Simulation summary

Calculations on the Mn3Ni7Ge2 (116) surface (I4/mmm, #139) with r2SCAN yield a work function Φ of 4.64 eV.
With r2SCAN, we obtain for the Nb7S8 (10-11) surface (P3m1, #156) (terminated by S over 2 S) a work function Φ of 4.33 eV.
Calculations on the (100) surface of Ca2Fe2Si2C (C2/m) (ending in Si over Fe) with r2SCAN yield a work function Φ of 4.67 eV.
With r2SCAN+rVV10, we obtain for the (100) surface of AsTe (Fm-3m) (ending in AsTe over AsTe) a work function Φ of 4.42 eV.
Calculations on the V5MoFe2 (001) surface (I4/mmm, #139) (terminated by 4 V over VMoFe2) with r2SCAN yield a work function Φ of 3.62 eV.
With r2SCAN, we obtain for the LiRuO2 (301) surface (Pnnm, #58) (terminated by LiRuO2 over LiRuO2) a work function Φ of 4.32 eV.
Calculations on the YTiGe (101) surface (I4/mmm, #139) (terminated by Y over Ti) with r2SCAN yield a work function Φ of 3.46 eV.
Calculations on the IrPtTe6 (10-10) surface (R-3, #148) (9.4 Å thin film) with HSE06 yield a work function Φ of 4.89 eV.
Calculations on the La2Ni2Zn3Al (100) surface (Cm, #8) (terminated by La over 2 Zn) with r2SCAN yield a work function Φ of 2.33 eV.
With r2SCAN+D3(BJ), we obtain for the Ba4Sr4Ca5 (100) surface (I4/m, #87) (14.8 Å thin film) a work function Φ of 2.34 eV.
With r2SCAN, we obtain for the ScHfN2 (11-20) surface (R-3m, #166) (7.9 Å thin film) a work function Φ of 2.55 eV.
Calculations on the CaRuZn (001) surface (Imma, #74) (terminated by half a plane of Zn over Ca) with r2SCAN yield a work function Φ of 3.09 eV.
With r2SCAN, we obtain for the (100) surface of Nb2CuAl3 (P4332) a work function Φ of 4.15 eV.
Calculations on the (01-11) surface of CaCu2F9 (P321) (ending in F over 3 F) with r2SCAN (remark: The work function lies outside the usual range, so it may be wrong; The electron affinity lies outside the usual range, so it may be wrong) yield a work function Φ of 9.27 eV.
Calculations on a sheet of Mo2ReSe6 (Cm) (2 layers) with rVV10 yield a work function Φ of 4.21 eV.
Calculations on the MgIrRhAl (110) surface (F-43m, #216) (10.7 Å thin film) with PBEsol yield a work function Φ of 4.56 eV.